First-principles data

compound  space group  method  unit cell volume (8 atoms) [Å³]
orthorhombic AlCu  No. 63  r2SCAN  106.3